First-principles data

formula	symmetry	system	method	remark	magnetic moment [μB/atom]
Co5(TeO3)4Br2	C2/c	-	r2SCAN+U+rVV10	-	0.00
Ti4CrGe3	I4/mcm	(101) surface plane, slab thickness = 11.0 Å	GGA-PBEsol	doubtful	0.01
Mn3Pt	Pm-3m	↑↑↓ spin order	TM	-	0.33
hexagonal YGaO3	P63cm	-	r²SCAN	-	0.00
Zr3MnO	Pm-3m	ε_[110] = -1%, uniaxial	r²SCAN	-	0.56
Np2AmO6	P-3m1	-	r2SCAN+U	-	1.22
HfTaPd6	P4/mmm	-	r²SCAN	-	0.00
Ti4MoC5	R-3m	-	r²SCAN	-	0.00